With r²SCAN, we obtain for orthorhombic-I HfO₂ a one-dimensional root-mean-square displacement of oxygen at 0 K of 5.1 pm, a one-dimensional root-mean-square displacement of oxygen at 300 K of 6.6 pm, a one-dimensional root-mean-square displacement of hafnium at 0 K of 2.6 pm and a one-dimensional root-mean-square displacement of hafnium at 300 K of 5.0 pm.
With r²SCAN, we obtain for chalcopyrite-type ZnGeP₂ a one-dimensional root-mean-square displacement of phosphorus at 0 K of 4.7 pm, a one-dimensional root-mean-square displacement of phosphorus at 300 K of 7.9 pm, a one-dimensional root-mean-square displacement of zinc at 0 K of 4.5 pm, a one-dimensional root-mean-square displacement of zinc at 300 K of 9.2 pm, a one-dimensional root-mean-square displacement of germanium at 0 K of 3.9 pm and a one-dimensional root-mean-square displacement of germanium at 300 K of 7.7 pm.
Calculations on wurtz-stannite Cu₂CdSiSe₄ with r²SCAN yield a one-dimensional root-mean-square displacement of silicon at 0 K of 4.8 pm, a one-dimensional root-mean-square displacement of silicon at 300 K of 9.2 pm, a one-dimensional root-mean-square displacement of copper at 0 K of 5.4 pm, a one-dimensional root-mean-square displacement of copper at 300 K of 13.5 pm, a one-dimensional root-mean-square displacement of selenium at 0 K of 4.3 pm and a one-dimensional root-mean-square displacement of selenium at 300 K of 10.2 pm.
With r²SCAN, we obtain for rock-salt CdS (Fm-3m) a one-dimensional root-mean-square displacement of sulfur at 0 K of 5.7 pm, a one-dimensional root-mean-square displacement of sulfur at 300 K of 11.1 pm, a one-dimensional root-mean-square displacement of cadmium at 0 K of 4.3 pm and a one-dimensional root-mean-square displacement of cadmium at 300 K of 10.5 pm.